DFT results

* Na2IrF6 in P42/mnm: r2SCAN shifted to the HSE06 gap calculated onset–gap separation (E_onset − E_gap) 0.11 eV, photon energy at which the direct absorption coefficient reaches 10 μm⁻¹ 5.70 eV, direct absorption coefficient at 589 nm 0.042 per μm, ideal solar cell efficiency for a 0.5 μm thick absorber with direct absorption only 5.6 %
* GaAs/Zn0.5Mg0.5S0.875Se0.125 heterojunction on a (110) GaAs substrate: HSE06 with spin–orbit coupling (remark: this method failed a lab check: barrier for electrons) conduction band offset ΔE_c (positive if lower in the first layer) 0.295 eV
* Sr4Re6O19 in P-3m1: r2SCAN meta-GGA percentage of the positive CTE contribution offset by negative-Grüneisen modes at 300 K (r2SCAN) 4 %, direction-averaged CLTE at 300 K (full QHA with r2SCAN) 4.3 10⁻⁶/K
* LaSbTe in P4/nmm, (001) facet: r2SCAN meta-GGA NH3 adsorption energy ΔE_ads in the molecular state from r2SCAN -0.88 eV
* amorphous C46H32Si12B10 (mass density 2.359 g cm⁻³): r2SCAN+rVV10 (remark: a learned potential made the glass) Cahill-Pohl lower limit to the thermal conductivity at 300 K 1.9 W/m·K, Cahill–Pohl κ_min(T → ∞) 3.3 W/m·K, longitudinal sound velocity v_l 10.4 km/s, v_T 5.97 km/s
* catamarcaite (Cu6GeWS8): r2SCAN meta-GGA ratio of bulk to shear moduli (K/G) 2.32, P-wave velocity V_P 4.61 km/s, shear sound velocity 2.41 km/s, Debye-averaged speed of sound 2.70 km/s, Debye temperature 302 K, κ_ph,min 0.74 W/m·K
* MoTeSe in R3m: the RPA on parting layers (on PBEsol's orbitals, with rev-vdW-DF2's spacing and relaxation) exfoliation energy in the random phase approximation 23.1 meV/Å²
* PtCuAuZn in Pmmm: r2SCAN meta-GGA partial DOS of Pt 5d states at E_F per eV and Pt atom 0.14, partial DOS of Cu 3d states at E_F per eV and Cu atom 0.078, partial DOS of Au 5d states at E_F per eV and Au atom 0.039, partial DOS of Zn 3d states at E_F per eV and Zn atom 0.006
* CsCoBr3 in C2/m: r2SCAN+U+rVV10 magnetic moment 0.00 μB/atom
* K2Pb2TeS2 in C2/m: r2SCAN+rVV10 V/N 35.1 Å^3/atom
* tetragonal CdSnP2 (101) grown on tetragonal CdGeAs2 (101), lattice match 2: r2SCAN+rVV10 with HSE06 band edges (remark: not checked against measurements) valence band offset ΔE_v (positive if lower in the substrate) -0.47 eV, conduction band offset ΔE_c (positive if lower in the substrate) 0.28 eV
* hexagonal CsCdBr3, silver dopant on a cadmium site (AgCd): HSE06 hybrid DFT (+1/0) level relative to the valence band maximum 0.37 eV, donor ionization energy (+1/0) 3.75 eV, acceptor ionization energy (0/−1) 1.19 eV, (0/−1) level's depth below the conduction band minimum 2.93 eV
* YbAgBi in P63mc: HSE06 hybrid DFT calculated band-gap energy (incl. SOC) 0.00 eV
* cubic Mg2Ge: DFT-LDA median energy of optical excitations 2.654 eV
* HfCo2Zn in P4/mmm: r2SCAN meta-GGA (remark: The state that began with all its spins parallel has lost its moments, and lies 14 meV per spin above this order in r2SCAN, which is far less than parallel spins do in the model. So its spins don't follow the model, and none of these values can be relied on) magnetic ordering temperature in the mean-field approximation 667 K, θ_CW -444 K, spin wave (SW) bandwidth W_SW 867 meV, maximum spin-wave velocity 190 km/s
* Sc2PdIn8 in P4/mmm: r2SCAN meta-GGA V/N 22.4 Å^3/atom